Simulation summary

VCoNi2 (I4/mmm)
functional: r²SCAN
ρ_calc: 8.59 g/cm3
energy relative to competing phases: 32 meV atom⁻¹
cohesive energy: 4.82 eV/atom

CoSe (I4/m)
functional: GGA-PBEsol
ρ_calc: 7.43 g/cm3
DOS at E_F: 0.80 per eV per atom
experiment: CoSe (freboldite, P63/mmc): density 7.56 g/cm³ (X-ray density)

Cr2S3 (C2/m)
functional: r²SCAN
ρ_calc: 3.77 g/cm3
cohesive energy: 4.17 eV/atom
experiment: Cr2S3 (phase not stated): density 3.77 g/cm³ (292 K), cohesive energy 4.05 eV per atom (heats of formation)

Li2MnN2 (Ibam)
functional: r²SCAN
ρ_calc: 3.21 g/cm3
energy relative to competing phases: -10 meV atom⁻¹